Calculated properties

When tetragonal MnFePt6 [P4/mmm] is calculated with RPBE, the magnetic moment per formula unit is 8.87 μB. We ran DFT (r2SCAN) on NaLaAl4Si4 [P4/mmm] and found that its magnetic moment per formula unit is 0.00 μB. When orthorhombic BaCd4Al12Se9S12 [Fmm2] is calculated with DFT (r2SCAN), the magnetic moment per formula unit is 0.00 μB. When rhombohedral Ba2Ge3Si [R32] is calculated with r2SCAN+rVV10, the magnetic moment per formula unit is 0.00 μB. When rhombohedral SrCr4O8 [R-3m] is calculated with DFT (r2SCAN) (remark: another spin order may be lower), the magnetic moment per formula unit is 10.00 μB. We ran DFT (r2SCAN) on orthorhombic Hf3Os2IrGe3 [Ima2] and found that its magnetic moment per formula unit is 0.00 μB. We ran hybrid DFT (HSE06) on TiSn4O10 [P-421m] and found that its magnetic moment per formula unit is 0.00 μB. When tetragonal Zr2RuPd2Pb2 [I4/mmm] is calculated with DFT (r2SCAN), the magnetic moment per formula unit is 0.00 μB. We ran HISS on tetragonal UNi2P2 [I4/mmm] (remark: other calculations of this phase find no net moment) and found that its magnetic moment per formula unit is 2.39 μB. We ran DFT (LDA) on tetragonal CrPt2Cd [P4/mmm] and found that its magnetic moment per formula unit is 0.00 μB. When orthorhombic lithium aluminum disulfide [Pna21] is calculated with r2SCAN+rVV10, the magnetic moment per formula unit is 0.00 μB. When NaLiMnS2 [Cm] is calculated with DFT (r2SCAN), the magnetic moment per formula unit is 0.00 μB. We ran DFT (PBE) on CsAsI4 [Cmcm] and found that its magnetic moment per formula unit is 0.00 μB. When orthorhombic GeClF [P212121] is calculated with r2SCAN+rVV10, the magnetic moment per formula unit is 0.00 μB. We ran DFT (r2SCAN) on MnIr4CuAl2 [P4/mmm] (remark: doubtful) and found that its magnetic moment per formula unit is 0.00 μB. We ran DFT (r2SCAN) on tetragonal Ru5Co [P4/mmm] and found that its magnetic moment per formula unit is 0.00 μB. We ran r2SCAN+U+rVV10 on trigonal Rb6Mn3Cl14 [P3] and found that its magnetic moment per formula unit is 13.00 μB. When Mn5Ge [Cmmm] is calculated with DFT (r2SCAN) (remark: the magnetic order is undecided), the magnetic moment per formula unit is 2.40 μB. When trigonal BaRhSbO6 [P-31c] is calculated with DFT (PBEsol) (remark: another spin order may be lower), the magnetic moment per formula unit is 2.00 μB. We ran hybrid DFT (HSE06) on rhombohedral RbGdO2 [R-3m] (remark: other calculations of this phase find no net moment) and found that its magnetic moment per formula unit is 7.0 μB. We ran DFT (PBEsol) on AuFeTe2 [Cm] and found that its magnetic moment per formula unit is 0.00 μB. When tetragonal Rb2Zn5O6 [P-4m2] is calculated with r2SCAN+rVV10, the magnetic moment per formula unit is 0.00 μB. We ran r2SCAN+rVV10 on monoclinic Cu2WO4 [C2/c] and found that its magnetic moment per formula unit is 0.00 μB. When monoclinic sodium cuprate(III) [C2/m] is calculated with DFT (r2SCAN), the magnetic moment per formula unit is 0.00 μB.